First-principles data

r2SCAN gives In12Ga7Sn [R-3] a DOS at the Fermi level of 0.43 per eV per atom.